First-principles data

Ag₆Mg₅Ca [Immm, orthorhombic] by r2SCAN meta-GGA => ε2^inter(0.5 eV) 110, ε2^inter(0.75 eV) 56, ε2^inter(1 eV) 33, ε2^inter(1.25 eV) 28, ε2^inter(1.5 eV) 22, ε2^inter(2 eV) 8.7
ZnIr₆Ru [P4/mmm, tetragonal] by r2SCAN meta-GGA => ε2^inter(0.5 eV) 132, ε2^inter(0.75 eV) 80, ε2^inter(1 eV) 84, ε2^inter(1.25 eV) 81, ε2^inter(1.5 eV) 82, ε2^inter(2 eV) 44
ZnRu₂Si [Cmcm, orthorhombic] by r2SCAN meta-GGA => ε2^inter(3 eV) 13, ε2^inter(5 eV) 6.5
IrCrNbTi [F-43m, cubic] by r2SCAN meta-GGA => ε2^inter(0.5 eV) 32, ε2^inter(0.75 eV) 44, ε2^inter(1 eV) 36, ε2^inter(1.25 eV) 43, ε2^inter(1.5 eV) 53, ε2^inter(2 eV) 41
Mg2RhSi [P63/mmc] by r2SCAN meta-GGA => ε2^inter(3 eV) 9.9, ε2^inter(5 eV) 6.6
NiAsTe₄ [P2/m, monoclinic] by r2SCAN+rVV10 => ε2^inter(3 eV) 16, ε2^inter(5 eV) 4.4
half-Heusler SnAuMn by r2SCAN meta-GGA => ε2^inter(3 eV) 13, ε2^inter(5 eV) 7.7
ordered Zr₀.₅Ti₀.₅Au₂ [P4/mmm, tetragonal] by r2SCAN meta-GGA => ε2^inter(3 eV) 11, ε2^inter(5 eV) 16
YPd6O8 [Fm-3m] by r2SCAN meta-GGA => ε2^inter(3 eV) 9.8, ε2^inter(5 eV) 4.7
Au₂Er [I4/mmm, tetragonal] by r2SCAN meta-GGA => ε2^inter(0.5 eV) 7.1, ε2^inter(0.75 eV) 9.0, ε2^inter(1 eV) 9.0, ε2^inter(1.25 eV) 12, ε2^inter(1.5 eV) 17, ε2^inter(2 eV) 25
Rh₃CaGe₆ [Cmcm, orthorhombic] by r2SCAN meta-GGA => ε2^inter(3 eV) 16, ε2^inter(5 eV) 11
SnAuY₂ [P2₁/m, monoclinic] by r2SCAN meta-GGA => ε2^inter(3 eV) 8.1, ε2^inter(5 eV) 11
FeAu3 [P4/mmm] by r2SCAN meta-GGA => ε2^inter(0.5 eV) 98, ε2^inter(0.75 eV) 58, ε2^inter(1 eV) 50, ε2^inter(1.25 eV) 31, ε2^inter(1.5 eV) 24, ε2^inter(2 eV) 15
SnAuSc [P6₃mc, hexagonal] by r2SCAN meta-GGA => ε2^inter(3 eV) 17, ε2^inter(5 eV) 8.0
InZn₃Mg₄ [P4/mmm, tetragonal] by r2SCAN meta-GGA => ε2^inter(0.5 eV) 99, ε2^inter(0.75 eV) 83, ε2^inter(1 eV) 42, ε2^inter(1.25 eV) 19, ε2^inter(1.5 eV) 12, ε2^inter(2 eV) 9.3
IrZr₃Hf₃Sb₂ [P-62m, hexagonal] by r2SCAN meta-GGA => ε2^inter(0.5 eV) 45, ε2^inter(0.75 eV) 36, ε2^inter(1 eV) 26, ε2^inter(1.25 eV) 27, ε2^inter(1.5 eV) 27, ε2^inter(2 eV) 22
Ni₄Co₂Sc [I4/mmm, tetragonal] by r2SCAN meta-GGA => ε2^inter(3 eV) 16, ε2^inter(5 eV) 6.4
NiFeP [I-4m2, tetragonal] by r2SCAN meta-GGA => ε2^inter(3 eV) 12, ε2^inter(5 eV) 7.1
SnGaMgY [Pmmm, orthorhombic] by r2SCAN meta-GGA => ε2^inter(3 eV) 11, ε2^inter(5 eV) 8.4
Ta₅B₂As [I4/mcm, tetragonal] by r2SCAN meta-GGA => ε2^inter(3 eV) 16, ε2^inter(5 eV) 12
Mo₅W₇ [C2/m, monoclinic] by r2SCAN meta-GGA => ε2^inter(3 eV) 25, ε2^inter(5 eV) 25
SnAu₂Ho₂ [P4₂/mnm, tetragonal] by r2SCAN meta-GGA => ε2^inter(3 eV) 14, ε2^inter(5 eV) 5.7
Zn₃CuPd₂ [P-3m1, trigonal] by r2SCAN meta-GGA => ε2^inter(0.5 eV) 120, ε2^inter(0.75 eV) 31, ε2^inter(1 eV) 12, ε2^inter(1.25 eV) 5.1, ε2^inter(1.5 eV) 2.8, ε2^inter(2 eV) 2.9
VZrSi [P4/nmm, tetragonal] by r2SCAN meta-GGA => ε2^inter(3 eV) 14, ε2^inter(5 eV) 8.9